Task: estimate the DFT (r2SCAN) result for Lu₃Pd₂Ga₉ in Immm.
Answer: mean Lu Bader volume 15.3 Å^3, mean Pd Bader volume 19.4 Å^3 and mean Ga Bader volume 17.6 Å^3

Task: estimate the DFT (r2SCAN) result for Sr2Ca2In2N in I41/amd.
Answer: EFG V_zz (N) -0.41 ×10²¹ V/m², N quadrupolar asymmetry parameter η_Q 0.00, N NQCC (absolute value) 0.204 MHz and frequency of the uppermost N NQR line 0.153 MHz